formula, space group, theory, result
Ag4Au5Ge, P4/mmm, r²SCAN, density 14.1 g/cm³
Cs5TaS4Br2, Amm2, r²SCAN+rVV10, volume 41.2 Å³ per atom